First-principles data

CuNbO<sub>3</sub> (C2/m); HSE06 with independent particles; ε<sub>∞</sub> (HSE06-IPA) 4.72; linear absorption coefficient at a wavelength of 193 nm from HSE06 hybrid-functional bands 76.18 per μm